First-principles data

r²SCAN+U gives LiPbMnO4 (space group No. 74) a net magnetic moment μ of 0.00 μB per atom.
DFT-r2SCAN predicts that Cr3Co (space group No. 223) (uniaxial [001] strain of +1.6%) has a net magnetic moment μ of 0.69 μB per atom.
r²SCANh predicts that Ag32AsO16N15S8 (space group No. 1) has a net magnetic moment μ of 0.00 μB per atom.
DFT-r2SCAN predicts that Ti5Zn3 (space group No. 123) has a net magnetic moment μ of 0.09 μB per atom.